Simulation summary

Ba3WN4 [Pbca]
functional: DFT-HSE06
net moment: 0.00 μB per atom

Cs3W2OCl10 [I4/mmm, #139]
functional: r2SCAN+U+rVV10
net moment: 0.00 μB per atom

CdFeTeO6 [P42nm, #102]
functional: r2SCAN+U
net moment: 0.00 μB per atom

matlockite-type cerium oxychloride
functional: DFT-PBEsol
net moment: 0.33 μB per atom

Ba4Mn4VO3(PO4)(P2O7)3 [P1, #1]
functional: r2SCAN+U
remark: the magnetic order is undecided
net moment: 0.00 μB per atom

Li7Mn20O40 [P1, #1]
functional: r2SCAN+U
net moment: 0.00 μB per atom

Y2Cu2O5 [Pnma]
functional: DFT-r2SCAN
net moment: 0.00 μB per atom

PaPuO4 [I41/amd, #141]
functional: DFT-r2SCAN
net moment: 0.83 μB per atom

BaErAuTe3 [Cmcm, #63]
functional: r2SCAN+rVV10
remark: 4f moments left out
net moment: 0.00 μB per atom

Zr2Ti3Bi2 [C2/m]
functional: DFT-r2SCAN
net moment: 0.00 μB per atom

Mn2Fe3Zn4 [P-3m1, #164], 12 GPa
functional: DFT-HSE06
net moment: 1.71 μB per atom

La4Zr3TiBi2Sb2 [C2, #5]
functional: r2SCAN+D3(BJ)-ATM
net moment: 0.37 μB per atom

LaGdCuTiO6 [Pc, #7]
functional: r2SCAN+U
net moment: 0.00 μB per atom

SrLaCuOsO6 [P1, #1]
functional: DFT-r2SCAN
net moment: 0.00 μB per atom

N2S3Cl [Pbca]
functional: r2SCAN+rVV10
net moment: 0.00 μB per atom

MnCrB2 [P2/c], 2 + 2 superlattice
functional: HSE12
net moment: 1.01 μB per atom

RbHf3TiN5 [R-3m, #166]
functional: DFT-r2SCAN
net moment: 0.00 μB per atom

Fe4Co8Ga3Ge [Pm-3m, #221]
functional: DFT-r2SCAN
net moment: 1.32 μB per atom

LiAuSn [P63/mmc]
functional: DFT-r2SCAN
net moment: 0.00 μB per atom

zinc metagermanate ilmenite
functional: DFT-r2SCAN
net moment: 0.00 μB per atom

La6NiIn2 [P-62m, #189]
functional: DFT-r2SCAN
net moment: 0.10 μB per atom

Sc2HfIn [P21/m, #11]
functional: DFT-r2SCAN
net moment: 0.27 μB per atom

LiBiCu2O4 [P4/nmm, #129]
functional: DFT-r2SCAN
net moment: 0.00 μB per atom

Hg2CrF8 [C2/m, #12]
functional: r2SCAN+U+rVV10
net moment: 0.18 μB per atom

ZrNbO4F [P2221]
functional: DFT-r2SCAN
net moment: 0.00 μB per atom

Co3RuB5 [Cmcm, #63]
functional: DFT-r2SCAN
remark: the magnetic order is undecided
net moment: 0.00 μB per atom

Hf4Ru3Co [Pmmm, #47]
functional: DFT-PBEsol
net moment: 0.08 μB per atom

Cu4MnTe3Se [Cm, #8]
functional: AM05
net moment: 0.34 μB per atom

Te2S [P3m1, #156]
functional: r2SCAN+rVV10
net moment: 0.00 μB per atom

Na4NiPoO6 [P-1, #2]
functional: r2SCAN+U
net moment: 0.17 μB per atom

V2W3Si3C [P63/mcm, #193]
functional: DFT-r2SCAN
net moment: 0.00 μB per atom

Eu3Dy2Si3 [I4/mcm, #140]
functional: DFT-r2SCAN
remark: 4f moments left out; the magnetic order is undecided
net moment: 1.23 μB per atom